First-principles data

Hf4FeCu3 (P4/mmm, #123) was studied in PBEsol+SOC (remark: another spin order may be lower), where its M_tot per f.u. equals 0.64 μ_B.